compound & symmetry & method & reflectance (450 nm) [%] & reflectance (550 nm) [%] & reflectance (633 nm) [%] & reflectance (650 nm) [%] \\
\hline
Co$_{3}$CuSc$_{2}$ & R$\bar{3}$m, #166 & r2SCAN & 53 & 57 & 59 & 59 \\
AgSiSr$_{2}$ & P2$_{1}$/m, #11 & r2SCAN & 40 & 46 & 52 & 53 \\
Ag$_{5}$GaPd$_{6}$ & Immm, #71 & r2SCAN & 54 & 60 & 62 & 62 \\
Ba$_{3}$Mg & P4/mmm, #123 & r2SCAN & 44 & 47 & 54 & 56 \\
Ag$_{4}$InZn$_{3}$ & Immm, #71 & r2SCAN & 77 & 76 & 74 & 73 \\
Co$_{4}$MgTi & F$\bar{4}$3m, #216 & r2SCAN & 60 & 57 & 61 & 63 \\
La3Rh4Bi2Sb2 & P-3m1 & r2SCAN & 47 & 49 & 48 & 51 \\
La2MgGa4Al3 & P-4m2 & r2SCAN & 61 & 60 & 59 & 58 \\
Pd2SnSe3 & P-3m1 & r2SCAN & 54 & 59 & 58 & 57 \\
CaGa$_{4}$Sc$_{2}$ & Immm, #71 & r2SCAN & 42 & 43 & 51 & 52 \\
Al$_{3}$Co$_{2}$Ni & P4/mmm, #123 & r2SCAN & 40 & 44 & 46 & 46 \\
InSrY & I4/mmm, #139 & r2SCAN & 44 & 58 & 60 & 58 \\
Al$_{4}$Ga$_{2}$La$_{3}$ & C2/m, #12 & r2SCAN & 49 & 46 & 47 & 47 \\
PPdRh & P4/nmm, #129 & r2SCAN & 45 & 48 & 50 & 49 \\
IrP$_{2}$RhSr & I$\bar{4}$m2, #119 & r2SCAN & 35 & 37 & 42 & 42 \\
La$_{6}$P$_{2}$Se$_{3}$Si & C2/m, #12 & r²SCAN+rVV10 & 30 & 24 & 21 & 22 \\